First-principles data

* KCd2RhF8 (potassium cadmium rhodium fluoride) [No. 10]: DFT (r2SCAN) hole mass (along c) 7.8 m_e, hole mass (along b) 40 m_e